Calculated properties

Within r2SCAN, V₅SiB₂ T2 phase is found to have a plasma frequency of 3.04 eV, a rms Fermi velocity of 3.08 ×10⁵ m/s, a resistivity times mean free path of 17.1 ×10⁻¹⁶ Ω m², a lowest plasma frequency of 2.94 eV, a highest plasma frequency of 3.23 eV and a resistivity times mean free path along best axis of 15.8 ×10⁻¹⁶ Ω m². La₅As₄Te (C2/m, #12) was studied in r²SCAN+rVV10, where its band centre from the Fermi level (filled shells, As 4p) equals -2.30 eV, its electrons per atom (filled shells, Te 5s) equals 1.6, its band centre from the Fermi level (filled shells, Te 5s) equals -11.84 eV, its electrons per atom (filled shells, Te 5p) equals 4.4 and its band centre from the Fermi level (filled shells, Te 5p) equals -3.57 eV.